Computed values

AlGaPd2Co2Ti2 (P-4m2, tetragonal), fixed Mn2Co2Pd2GaAl cell | PBEsol+DMFT | linear specific heat coefficient γ: 30.016 mJ/(mol K²)
Sc-Au-Sn compound Sc5Au4Sn (P4/mmm, tetragonal) | r2SCAN meta-GGA | energy above the ground-state hull: 51 meV per atom | atomization energy per atom: 4.50 eV per atom | Fermi-level density of states: 0.67 per eV per atom | bare electronic specific heat coefficient γ: 15.8 mJ/(mol K²) | calculated density: 9.36 g cm⁻³ | heat of formation with spin-orbit effects included: -0.816 eV per atom
TiAsH (F-43m) | PBEsol+DMFT | linear specific heat coefficient γ: 3.342 mJ/(mol K²)
NiAs2O6 (P-31m, trigonal) | r²SCAN+U | S_vib(50 K): 3.6 J/(mol K) | S_vib(100 K): 22.5 J/(mol K) | S_vib(200 K): 73.8 J/(mol K) | S_vib(298 K): 126.0 J/(mol K) | S_vib(600 K): 252.0 J/(mol K) | S_vib(1000 K): 358.2 J/(mol K)